1. TiCoNiCu (#99): GGA-PBEsol magnetic moment per formula unit 0.19 μB
2. LaFeC2 (#9): r²SCAN (remark: other calculations of this phase find no net moment) magnetic moment per formula unit 1.20 μB
3. PaSe2Cl (P21/m): optB86b-vdW magnetic moment per formula unit 0.00 μB
4. TiTaCo4Al2 (#123): r²SCAN magnetic moment per formula unit 3.00 μB
5. Li2GaMnSe4 (#10): GGA-PBEsol (remark: another spin order may be lower) magnetic moment per formula unit 3.61 μB
6. Cr5S8 (#12): r²SCAN (remark: the magnetic order is undecided) magnetic moment per formula unit 8.00 μB
7. BaSe3 (#113): r2SCAN+rVV10 magnetic moment per formula unit 0.00 μB
8. RbCdBO3 (#198): HSE magnetic moment per formula unit 0.00 μB
9. Sc15In32GaO72 (#143): r²SCAN magnetic moment per formula unit 0.00 μB
10. Cd2MnPN4 (#42): HSE magnetic moment per formula unit 0.00 μB
11. Cu2SnSeS2 (#36): HSE magnetic moment per formula unit 0.00 μB
12. AuCOCl (#63): HSE06+D3 magnetic moment per formula unit 0.00 μB